First-principles data

Crystal	Space group	Theory	Result
C<sub>16</sub>H<sub>15</sub>ClN<sub>2</sub>O<sub>2</sub>S	No. 2	r2SCAN+rVV10	n(N 2p) per atom summed over filled states 3.6; occupied N 2p band centre relative to the VBM -4.98 eV; n(S 3p) per atom summed over filled states 3.8; occupied S 3p band centre relative to the VBM -3.37 eV; n(Cl 3p) per atom summed over filled states 5.1; occupied Cl 3p band centre relative to the VBM -3.11 eV
Nb<sub>2</sub>VMn<sub>5</sub>B<sub>2</sub>	No. 127	r2SCAN	n(Nb 4d) per atom summed over filled states 4.2; DOS-weighted average of E − E<sub>F</sub> over occupied Nb 4d states -2.77 eV; n(V 3d) per atom summed over filled states 3.9; DOS-weighted average of E − E<sub>F</sub> over occupied V 3d states -2.10 eV; n(Mn 3d) per atom summed over filled states 5.8; DOS-weighted average of E − E<sub>F</sub> over occupied Mn 3d states -2.44 eV
BaYCr2O8	C2	r2SCAN+U	n(O 2p) per atom summed over filled states 4.8; occupied O 2p band centre relative to the VBM -4.30 eV
RbHgTe	No. 44	r2SCAN+rVV10	n(Rb 4p) per atom summed over filled states 6.0; DOS-weighted average of E − E<sub>F</sub> over occupied Rb 4p states -11.97 eV; n(Hg 5d) per atom summed over filled states 10; DOS-weighted average of E − E<sub>F</sub> over occupied Hg 5d states -7.16 eV; n(Te 5s) per atom summed over filled states 1.9; DOS-weighted average of E − E<sub>F</sub> over occupied Te 5s states -10.96 eV